First-principles data

- RbCdAsO₄ [P2₁/m]: DFT-r2SCAN volume of the unit cell (14 atoms) 237.3 Å³
- Sr₃Zn₆AsP₂Sb₃ [P31m]: PET-OMAD-S (machine-learned potential) unit cell volume (15 atoms) 350.4 Å³
- HCoOCl [P6₃mc]: SevenNet-0 (machine-learned potential) unit cell volume (Z = 2) 109.9 Å³
- AuCu3-type ScIn₃ [Pm3̄m]: DFT-PBEsol conventional cell volume (4 atoms) 88.11 Å³
- LaAu₂ [P6/mmm]: DFT-r2SCAN unit cell volume (Z = 1) 72.90 Å³
- CsRb₂LuTa₂O₈ [P3̄m1]: DFT-r2SCAN unit cell volume 266.7 Å³, number of formula units Z 1
- Y4Mg3Co2 [P2/m]: r²SCAN+rVV10 unit cell volume 216.2 Å³, number of formula units Z 1
- HfZrN₂ [Pmmn]: DFT-PBE unit-cell volume 95.65 Å³, number of formula units Z 2